DFT results

optB88-vdW predicts that Rb2Sc2Bi2S [No. 139] has a cell volume V of 462.8 Å³ and a number of formula units Z of 2.